Simulation summary

formula & symmetry & functional & result \\
\hline
Nb$_8$SnSr$_3$O$_{24}$ & C2 & r2SCAN & unit cell volume 932.4 Å³; number of atoms in the cell 72 \\
Ni$_2$KTeSe & Cmcm & r2SCAN & unit cell volume 440.3 Å³; number of atoms in the cell 20 \\
Zn4S3Se & P3m1 & r²SCAN+D4 & unit-cell volume 321.8 Å³; number of formula units Z 2 \\
CuAuBa$_2$As$_2$ & P$\bar{6}$m2 & PBEsol & unit cell volume 154.8 Å³; number of formula units Z 1 \\
stibnite Sb$_2$S$_3$ & - & PBE & volume of the unit cell 532.6 Å³; number of formula units Z 4; volume per atom 26.63 Å³ \\
ZnAu$_2$Y & Pnma & r2SCAN & unit cell volume (Z = 4) 316.3 Å³; volume per atom 19.77 Å³ \\
ordered AlTe$_{0.25}$Se$_{0.25}$S$_{0.5}$ & P3m1 & rVV10 & volume of the conventional unit cell 203.1 Å³; number of atoms in the cell 8 \\
La(SeO4)Cl & C2/m & r2SCAN & cell volume (Z = 4) 509.9 Å³ \\
CdBaSbF & P4/nmm & r²SCAN+rVV10 & unit cell volume (Z = 2) 204.0 Å³ \\
MgO & Fm-3m & r2SCAN & conventional cell volume (8 atoms) 73.77 Å³ \\
Cu$_2$RuSc$_3$ & P4/mmm & WC & cell volume 98.07 Å³; number of formula units Z 1 \\
Ga$_2$MgSiSb$_4$ & I$\bar{4}$2m & r2SCAN & conventional cell volume 473.2 Å³; number of atoms in the cell 16 \\
ordered Zr$_{0.25}$Ti$_{0.75}$ & P6$_3$/mmc & EAM (force field) & conventional cell volume 151.5 Å³; number of atoms in the cell 8 \\
GaB$_3$N$_2$Sb$_2$ & Pmm2 & rVV10 & unit cell volume (8 atoms) 128.1 Å³; volume per atom 16.01 Å³ \\
AgAuF$_6$ & P3 & PBEsol & cell volume V 401.9 Å³; number of atoms in the cell 24 \\
Ni$_4$Co$_2$PtIrSi$_8$ & Cm & PBEsol & cell volume 398.9 Å³; number of formula units Z 2 \\